Calculated properties

- CeTlK2Cl6 (P21/c): r²SCAN+U energy separation between the spin-up and spin-down valence band maxima 1.49 eV, spin splitting between the conduction band edges 0.83 eV